NiAuIn4 in P4/mmm | r²SCAN | incompressibility 85 GPa
tetragonal HgPb<sub>4</sub> in I4/m, tetragonal | r²SCAN | incompressibility 42 GPa